Calculated properties

When tetragonal platinum indium arsenide (Pt8In2As) (No. 123) is calculated with r²SCAN, harmonic, the highest phonon frequency calculated with r2SCAN is 236 cm⁻¹, the min. cell-doubling phonon freq. (r2SCAN, imaginary as negative) is 26 cm⁻¹, the ratio of the frequencies just above and just below the lowest phonon gap in r2SCAN (1 for a gapless spectrum) is 1.08, the RMS displacement of Pt along one axis at 0 K (r2SCAN) is 0.03097 Å, the average force constant of the Pt atoms from the r2SCAN meta-GGA is 147 N/m and the RMS displacement of Pt along one axis at 298 K (r2SCAN) is 0.075 Å.
When AlHf3C2 MAX phase is calculated with r²SCAN, harmonic, the highest phonon frequency calculated with r2SCAN is 666 cm⁻¹, the min. cell-doubling phonon freq. (r2SCAN, imaginary as negative) is 28 cm⁻¹ and the r2SCAN upper-to-lower edge frequency ratio of the lowest phonon band gap (1 if no gap) is 1.453.